formula  symmetry  method  volume of the conventional unit cell [Å³]  number of atoms in the cell
AgNbCl6  P1  r²SCAN+rVV10  204.9  8